According to r²SCAN, BiRhSe (P213) has a cell volume V (Z = 4) of 254.9 Å³.
At the rev-vdW-DF2 level, Zr2BBr2 (P-3m1) shows a cell volume V (5 atoms) of 104.8 Å³.
At the GGA-PBEsol level, C54 TiSi2 shows a cell volume V (24 atoms) of 331.0 Å³.
At the r²SCAN level, NdCu9Sn4 (No. 140) shows a cell volume V of 902.2 Å³, a number of formula units Z of 4 and a volume per atom of 16.11 Å³.
According to r²SCAN, Li3CuI4 (No. 38) has a cell volume V (Z = 2) of 499.3 Å³.
According to GGA-PBEsol, V4WIr5 (P4/mmm) has a cell volume V (Z = 1) of 137.0 Å³.
According to GGA-PBE, NbWO5 (No. 26) has a cell volume V (Z = 2) of 250.7 Å³.
According to GGA-PBE, Hf3NbO8 (No. 38) has a cell volume V of 270.3 Å³ and a number of atoms in the cell of 24.